DFT results

According to r²SCAN+rVV10, C34H20N2O8 in P-1 has a mean C Bader volume of 9.4 Å3, a mean H Bader volume of 5.9 Å3, a mean O Bader volume of 18.1 Å3 and a mean N Bader volume of 11.0 Å3.
According to r2SCAN meta-GGA, CaLaPt8Ga2 in P6/mmm has a mean Ca Bader volume of 13.5 Å3, a mean La Bader volume of 20.8 Å3, a mean Pt Bader volume of 20.1 Å3 and a mean Ga Bader volume of 11.8 Å3.